Calculations on BaZnInGa2 [Imm2] with r²SCAN yield an interband ε2 (3 eV) of 18 and an interband ε2 (5 eV) of 5.0. With r²SCAN+rVV10, we obtain for P63mc CdSe(0001)A on R-3c Ga2O3(0001) a work of separation of 1.01 J/m², a shortest distance across of 2.34 Å and an interface dipole of -0.45 eV. With r²SCAN-L, we obtain for a Te-on-S substitution in Cu₃AsS₄ [P4̄3m] (substitution level 1/16) a density of states within about 0.4 eV of the Fermi level of 0.420 states/eV per atom. Calculations on C₆H₂O₂N₂Cl₂ [P1̄] with r²SCAN+rVV10 shifted to the HSE06 gap yield a theoretical onset above band gap of 0.06 eV, an onset of direct absorption at 10 per μm of 2.61 eV, a direct absorption at 589 nm of 0.00 per μm and an efficiency of an ideal solar cell 0.5 μm thick by direct absorption of 9.4 %. Calculations on Ti₅WSn₂ [I4/mmm] with r²SCAN yield a plasma frequency of 3.06 eV, a rms Fermi velocity of 2.77 ×10⁵ m/s, a resistivity times mean free path of 15.8 ×10⁻¹⁶ Ω m², a lowest plasma frequency of 3.05 eV, a highest plasma frequency of 3.06 eV and a resistivity times mean free path along best axis of 14.0 ×10⁻¹⁶ Ω m². Calculations on MnPt₅Zn₄ [P4/mmm] with r²SCAN yield a formation energy of -0.66 eV per atom. With SevenNet-0+D3(BJ) (machine-learned potential), we obtain for scheelite lutetium niobate [I4₁/a] a lowest optical phonon at the zone centre (negative if imaginary) of 98.06 cm⁻¹. With r²SCAN+U, we obtain for V(CO3)2 [P21/c] (at 600 K) a cubic forces at classical thermal displacements percent of harmonic of 19, a four phonon percent of heat carrying phonons scattering of 40 and a tunnelling percent of conductivity of 35. Calculations on Al vacancy in AlSiP3 [Pnma] (in the growth that favours it most) with r²SCAN with HSE06 band edges (remark: further charges may be stable) yield a formation energy with Fermi level at valence band top (charge 0) of 3.15 eV, a formation energy with Fermi level at valence band top (charge -1) of 3.17 eV, a formation energy with Fermi level at valence band top (charge -2) of 3.46 eV and a formation energy with Fermi level at valence band top (charge -3) of 4.05 eV. With r²SCAN+U, we obtain for Li₂CrVO₄ [P2/m] an energy above hull of 3 meV/atom and a density of 4.25 g/cm³. Calculations on the (101̄1) face of MoZn₂ [P6₃/mmc] with GGA-PBEsol yield a surface energy of 2.20 J/m². With r²SCAN, we obtain for GaAlNSb [P3m1] (remark: doubtful: the cell is unstable against strain in DFT) an elastic constant C11 of 172.2 GPa, an elastic constant C12 of 69.70 GPa, an elastic constant C13 of 3.55 GPa, an elastic constant C33 of 49.30 GPa and an elastic constant C44 of -14.81 GPa. Calculations on ordered BiSbTe₁.₅Se₁.₅ [R3m] with r²SCAN+rVV10 yield a volume of 31.0 Å³ per atom. With r²SCAN, we obtain for an isolated Ni impurity in FeSi-type chromium monosilicide (remark: it replaces Cr; with a chemical potential of -0.15 eV for the replaced atom) a heat of solution from its element of -0.51 eV. With r²SCAN, we obtain for Bi₂InTe₄Cl [C2/m] a theoretical band gap of 0.96 eV. Calculations on an As-on-In antisite defect in ordered In₀.₂₅Ga₀.₇₅As [P4̄3m] with r²SCAN+rVV10 with HSE06 band edges yield a zero phonon line (electron capture at charge +2) of 0.53 eV, a relaxation energy (electron capture at charge +2) of 0.17 eV, a mean phonon energy (electron capture at charge +2) of 23 meV, a lower bound on the Huang Rhys factor (electron capture at charge +2) of 7.2, a classical barrier to nonradiative capture (electron capture at charge +2) of 0.20 eV and an emission peak if radiative (electron capture at charge +2) of 0.37 eV.